Cs$_2$LiLuCl$_6$ (space group R$\bar{3}$m, No. 166) was studied in DFT-LDA, where its volume of the unit cell (hexagonal axes, 60 atoms) equals 1555 Å³ and its volume per atom equals 25.92 Å³.

NbW (space group Pm$\bar{3}$m, No. 221) was studied in r2SCAN meta-GGA, where its conventional cell volume (Z = 1) equals 33.70 Å³.

Within r2SCAN meta-GGA, Sc3In2AlN6 (space group P-3m1) is found to have a volume of the conventional unit cell of 135.4 Å³ and a number of formula units Z of 1.

Within SevenNet-0+D3(BJ) (machine-learned potential), M-yttrium tantalate is found to have a conventional cell volume of 297.4 Å³, a number of atoms in the cell of 24 and a volume per atom of 12.39 Å³.